Formula	Space group	Case	Method	Remark	Result
C3H8CaNO7P	P21	electrons	HSE06 with spin–orbit coupling	-	maximum S²σ/τ at 300 K 5.0 ×10¹⁰ W/(m K² s); maximum S²σ/τ at 600 K 6.2 ×10¹⁰ W/(m K² s); maximum S²σ/τ at 900 K 5.3 ×10¹⁰ W/(m K² s)
Mg4GeSi	P4/mmm	electrons	r2SCAN with spin–orbit coupling	The undoped crystal's own electrons and holes change the coefficient by 10 μV/K or more up to 10¹⁹ per cm³ at 600 K and up to 10¹⁹ at 900 K, and the second set's often at heavier doping and lower temperature too. Those values hang on the gap, and on giving electrons and holes the same relaxation time. r2SCAN usually makes a gap too narrow. HSE06 gives these bands a gap of 0.39 eV	maximum PF/τ at 300 K with a Seebeck coefficient of at least 100 μV/K in magnitude 3.4 ×10¹⁰ W/(m K² s); maximum PF/τ at 600 K with a Seebeck coefficient of at least 100 μV/K in magnitude 21 ×10¹⁰ W/(m K² s)